First-principles data

Ta5Mo4Fe (P4/mmm) by r²SCAN+SOC → magnetocrystalline anisotropy K 2.19 MJ/m³, MAE 2.2 meV per magnetic atom